According to r2SCAN, rhombohedral Ti5Sn2N3 (space group R-3m, No. 166) has a resistivity–mean free path product along the worst axis of 20.2 ×10⁻¹⁶ Ω m².
At the r2SCAN level, monoclinic Ba3Pd4Ag2 (space group C2/m, No. 12) shows a resistivity–mean free path product along the worst axis of 39.4 ×10⁻¹⁶ Ω m².
According to r2SCAN, monoclinic Ti3VMo (space group P2_1/m, No. 11) has a resistivity–mean free path product along the worst axis of 24.2 ×10⁻¹⁶ Ω m².
At the r2SCAN level, monoclinic Ca4RuZn (space group C2/c, No. 15) shows a resistivity–mean free path product along the worst axis of 29.0 ×10⁻¹⁶ Ω m².
At the r2SCAN level, orthorhombic Sc2Zn3Ga3 (space group Pmmm, No. 47) shows a resistivity–mean free path product along the worst axis of 13.5 ×10⁻¹⁶ Ω m².
At the r2SCAN level, monoclinic Ni6PdPt3 (space group P2_1/m, No. 11) shows a resistivity–mean free path product along the worst axis of 14.1 ×10⁻¹⁶ Ω m² and a charge-current spin polarization P_j of 76 %.
At the r2SCAN+rVV10 level, trigonal Co2PdTe6 (space group P-31m, No. 162) shows a resistivity–mean free path product along the worst axis of 25.8 ×10⁻¹⁶ Ω m².
According to r2SCAN, orthorhombic Y3Al4 (space group Immm, No. 71) has a resistivity–mean free path product along the worst axis of 36.6 ×10⁻¹⁶ Ω m² and a charge-current spin polarization P_j of 22 %.